{"compound": "Zr8ON2", "space_group": "C2/m", "method": "DFT-r2SCAN", "field gradient Vzz (O) [×10²¹ V/m²]": -1.25, "field gradient's asymmetry (O)": 0.41, "quadrupole coupling size (O) [MHz]": 0.775, "highest NQR line (O) [MHz]": 0.225, "field gradient Vzz (N) [×10²¹ V/m²]": 2.42, "field gradient's asymmetry (N)": 0.39}
{"compound": "ZrTaSi(0 0 1)", "space_group": "I4/mmm, #139", "method": "DFT-r2SCAN", "work function [eV]": 3.05}
{"compound": "ZrSnPt3Se10", "space_group": "P3m1, #156", "system": "P = 1.5 GPa", "method": "rVV10", "lowest optical phonon at the zone centre (negative if imaginary) [cm⁻¹]": 19.76}
{"compound": "LaYS3", "space_group": "Pnma, #62", "method": "r2SCAN+rVV10", "remark": "without LO-TO splitting", "top optical phonon [cm-1]": 345}
{"compound": "BaLa2ZnS5", "space_group": "I4/mcm, #140", "method": "DFT-r2SCAN", "lowest optical phonon at the zone centre (negative if imaginary) [cm⁻¹]": 62.66, "mean electronic relative permittivity": 6.255, "long-wavelength refractive index (mean over directions)": 2.501}
{"compound": "Bi2AuF12", "space_group": "P-1", "method": "r2SCAN+rVV10", "energy above hull [meV/atom]": 78, "cohesive energy [eV/atom]": 3.10, "density [g/cm³]": 6.46, "formation energy with spin-orbit coupling [eV/atom]": -1.726}
{"compound": "SrBrCl", "space_group": "F-43m, #216", "method": "DFT-r2SCAN", "computed band gap [eV]": 5.37}
{"compound": "NiSi2(110) (Fm-3m) deposited on Bi2SiO5(100) (Cmc21)", "method": "r2SCAN+rVV10", "shortest distance across [Å]": 1.65}
{"compound": "BiGaCr2S6", "space_group": "P21/m, #11", "method": "r2SCAN and PBEsol+U", "strongest infrared line [cm-1]": 306, "strongest infrared line's intensity [km/mol]": 822, "total infrared intensity [km/mol]": 3594, "highest polar longitudinal frequency [cm-1]": 420}
{"compound": "Ta4Nb5Ru", "space_group": "P4/mmm, #123", "method": "DFT-r2SCAN", "elastic constant (C11) [GPa]": 282, "elastic constant (C12) [GPa]": 175, "elastic constant (C13) [GPa]": 153, "elastic constant (C33) [GPa]": 281, "elastic constant (C44) [GPa]": 52.1, "elastic constant (C66) [GPa]": 55.3}
{"compound": "Mo3OsBe8", "space_group": "P3m1", "method": "DFT-r2SCAN", "electrons per atom (filled shells, Mo 4d)": 5.1, "band centre from the Fermi level (filled shells, Mo 4d) [eV]": -2.79, "electrons per atom (filled shells, Os 5d)": 6.7, "band centre from the Fermi level (filled shells, Os 5d) [eV]": -3.61}
{"compound": "La4Au3Li", "space_group": "P4/mmm, #123", "method": "PET-OMat-S (machine-learned potential)", "remark": "without LO-TO splitting", "top optical phonon [cm-1]": 264}
{"compound": "Y27GeN26", "space_group": "Fm-3m, #225", "method": "r2SCANh", "remark": "the magnetic order is undecided", "largest atomic moment [μB]": 0.18, "magnetisation [T]": 0.01}
{"compound": "BaTiV2O8", "space_group": "C2/m, #12", "method": "DFT-HSE06", "lattice constant a [Å]": 8.906, "lattice constant b [Å]": 5.551, "lattice constant c [Å]": 7.540, "density [g/cm³]": 3.701, "mean distance to the nearest neighbour [Å]": 1.793, "β of the conventional cell [°]": 92.38}
{"compound": "TiHf3Se8", "space_group": "P2/m, #10", "method": "r2SCAN+D3(BJ)", "mean distance from Hf to its 6 nearest neighbours [Å]": 2.653}
{"compound": "marcasite-type NiSe2", "space_group": "Pnnm, #58", "method": "DFT-r2SCAN", "Curie Weiss temperature [K]": -561}
{"compound": "Sr2Pt6BC", "space_group": "P4mm, #99", "system": "(1,1) superlattice", "method": "DFT-r2SCAN", "density [g/cm³]": 13.86, "mean distance to the nearest neighbour [Å]": 2.284, "lattice constant a [Å]": 4.034, "lattice constant c [Å]": 10.07, "mean distance from B to its 5 nearest neighbours [Å]": 2.198, "mean distance from C to its 5 nearest neighbours [Å]": 2.155}
{"compound": "Cu3SnO4", "space_group": "I-42m", "method": "r2SCAN+U", "interband ε2 (3 eV)": 1.6, "interband ε2 (5 eV)": 2.7}
{"compound": "BaLa2Cu", "space_group": "P4mm, #99", "method": "PET-MAD-S 1.6 (machine-learned potential)", "lowest optical phonon at the zone centre (negative if imaginary) [cm⁻¹]": 40.47}
{"compound": "RbBiH2F8", "space_group": "P-1, #2", "method": "r2SCAN+rVV10", "energy of formation [eV/atom]": -2.14}
{"compound": "AgB2S4O16", "space_group": "P-1, #2", "method": "DFT-r2SCAN", "site moments (Ag) [μB]": 0.54}
{"compound": "Mg2Cu", "space_group": "P-3m1", "method": "DFT (LDA)", "density of states within about 0.2 eV of the Fermi level [states/eV per atom]": 0.352}
{"compound": "YScO2(O2)", "space_group": "Cm, #8", "method": "DFT-r2SCAN", "largest shear thickness coupling k2 [%]": 4.2, "largest clamped film e31f [C/m²]": 0.85, "largest harvesting figure [GPa]": 6.0}
{"compound": "BaSnSb2", "space_group": "I4/mcm, #140", "method": "r2SCAN+rVV10, harmonic", "root-mean-square displacement of Sn along one axis at 298 K by r2SCAN with dispersion forces [Å]": 0.1137}